DFT results

compound  symmetry  system  theory  result
BaMo2O2(P2O7)2  P21/c, monoclinic  -  r2SCAN+U and HSE06  frequency of the highest polar LO mode 1268 cm⁻¹
Ag2HgI4  I-4  holes  r2SCAN with spin–orbit coupling  Seebeck coefficient at 900 K and a carrier concentration of 1e+18 cm⁻³ 678 μV K⁻¹; Seebeck coefficient at 900 K and a carrier concentration of 1e+19 cm⁻³ 480 μV K⁻¹; Seebeck coefficient at 900 K and a carrier concentration of 1e+20 cm⁻³ 286 μV K⁻¹; Seebeck coefficient at 900 K and a carrier concentration of 1e+21 cm⁻³ 115 μV K⁻¹
Be4Te3Se  P-4m2, tetragonal  temp. 300 K  r2SCAN meta-GGA  median mean free path of heat carriers 120 nm; median phonon group velocity (heat-carrying modes) 2.3 km s⁻¹; τ_median of heat-conducting phonons 51 ps
Dy2Rh3Si5  C2/c, monoclinic  -  r2SCAN meta-GGA  bulk elastic modulus 160 GPa